First-principles data

DSH run on MgTlCl3 (Pm-3m) finished: calculated minimum vertical band gap = 6.478 eV
r²SCAN run on Zr2V4Al3N3 (C2/c) finished: enthalpy of formation = -1.1 eV atom⁻¹
r²SCAN+rVV10 run on monoclinic C₁₄H₈CdN₄O₄ (P2₁/c, no. 14) finished: average electron effective mass = 9.20 mₑ
r²SCAN+rVV10 run on P-6m2 WN(10-10) on P63mc AlN(10-10) (remark: this method failed a lab check: work of separation) finished: work of separation (WoS) = 1.51 J m-2